r2SCAN+rVV10 gives GeS$_2$Sc$_3$ (space group Immm) a net moment of 0.00 μB/formula unit. r2SCAN+rVV10 predicts that O$_7$Ru$_2$V (space group Pnma) has a net moment of 0.00 μB/formula unit.